Calculated properties

DFT (r2SCAN) run on W₃RhB₃ [Cmcm] finished: states at the Fermi level = 0.44 per eV per atom
r²SCAN+rVV10 and r²SCAN run on Mg3CdSe4 [P-43m] (remark: signs depend on the cell's orientation) finished: piezoelectric stress coefficient (e14) = 0.24 C/m²